Calculated properties

| formula | space group | case | method | remark | result | measured |
|---|---|---|---|---|---|---|
| luzonite-type InGa3As4 | - | (331) face | r2SCAN+rVV10 | may be polar | surface energy 0.95 J/m² | - |
| triclinic Fe10O9F11 | P1 | - | r2SCAN+U | - | magnetisation 0.035 T | - |
| orthorhombic MgHfTiO5 | Cmc2_1 | - | DFT-r2SCAN | - | hole mass (harmonic mean over directions) 1.091 m_e; energy of mixing from MgTi2O5 and MgHf2O5 in the Cmcm structure 10.95 meV/atom | - |
| orthorhombic Pd3AgZn4 | Pmmm | - | DFT-r2SCAN | - | interband ε2 (3 eV) 6.1; interband ε2 (5 eV) 5.9 | - |
| Y2HfRh2 | P4/mbm | - | DFT-r2SCAN | - | mean interband ε2 from 800 to 2500 nm 43 | - |
| trigonal Ca2RuZn6 | P-3m1 | - | DFT-r2SCAN | - | formation energy -0.22 eV per atom | - |
| hexagonal Zr3RhPd2Zn3 | P-62m | - | DFT-r2SCAN | - | plasma frequency 2.98 eV; rms Fermi velocity 3.00 ×10⁵ m/s; resistivity times mean free path 17.9 ×10⁻¹⁶ Ω m²; lowest plasma frequency 2.79 eV; highest plasma frequency 3.33 eV; resistivity times mean free path along best axis 14.4 ×10⁻¹⁶ Ω m² | - |
| monoclinic Tl2SrBr4 | C2/m | - | r2SCAN+rVV10 | - | electron mass (at 6° from a) 0.40 m_e; electron mass (along b) 0.75 m_e; electron mass (at 6° from the normal to the ab plane) 3.5 m_e | - |
| tetragonal Be2SnSiP4 | I-4 | Al at an interstitial site (Al_i) | a hydrogen-like model (on r2SCAN's band mass) | a hydrogen-like estimate | defect's donor level, below the conduction-band bottom 0.04 eV | - |
| monoclinic Li4GaSbO6 | C2 | - | r2SCAN shifted to the HSE06 gap | - | refractive index at 589 nm (perpendicular to the ab plane) 1.79; refractive index at 589 nm (along b) 1.83; refractive index at 589 nm (along a) 1.83 | - |
| orthorhombic Sc3Ni4Ge2Si2 | Immm | - | DFT-r2SCAN | - | electrons per atom (filled shells, Ge 4p) 3.2; band centre from the Fermi level (filled shells, Ge 4p) -2.95 eV; electrons per atom (filled shells, Si 3p) 3.2; band centre from the Fermi level (filled shells, Si 3p) -3.73 eV | - |
| rock salt europium monotelluride | - | - | revPBE | - | longitudinal speed of sound 3.02 km/s; transverse speed of sound 1.84 km/s; Debye temperature 179 K | Debye temperature 189 K (NaCl type, from elastic constants) |
| tetragonal Ni3CuGa2 | P4/mmm | - | DFT-r2SCAN | - | resistivity times mean free path along worst axis 15.0 ×10⁻¹⁶ Ω m² | - |
| monoclinic FePd3 | C2/m | Pd-site Cd (Cd_Pd) (site 3 of 3), 1 of 24 replaced | DFT-r2SCAN | - | substitution energy -0.19 eV | - |
| tetragonal Pd7AgTe2 | I4/mmm | - | DFT-r2SCAN | - | absorption of a small sphere in water (400 to 700 nm) 19 μm²/μm³; absorption of a small sphere in water (700 to 1350 nm) 5.3 μm²/μm³ | - |
| tetragonal Ru2Al3 | I4/mmm | - | DFT (LDA) | - | density of states within about 0.2 eV of the Fermi level 0.284 states/eV per atom | - |